Calculated properties

r²SCAN + SOC predicts that electrons as charge carriers in Pb3ZrTi2O9 [Pmm2, no. 25] has a thermoelectric power at 600 K and a carrier density of 1e+18 cm⁻³ of -690 μV/K, a thermoelectric power at 600 K and a carrier density of 1e+19 cm⁻³ of -492 μV/K, a thermoelectric power at 600 K and a carrier density of 1e+20 cm⁻³ of -293 μV/K and a thermoelectric power at 600 K and a carrier density of 1e+21 cm⁻³ of -98 μV/K.
r²SCAN with HSE06 band edges predicts that V_N in Al11O15N [P1, no. 1] (remark: further charges may be stable) has a PL FWHM (300 K, electron capture, initial charge +2) of 0.81 eV.